Calculated properties

When orthorhombic Ca2MgZn2 intermetallic (space group Immm) is calculated with r2SCAN, the bulk modulus B is 37 GPa.
We ran r2SCAN on orthorhombic Ta2MoCN2 (space group Amm2) and found that its bulk modulus B is 358 GPa.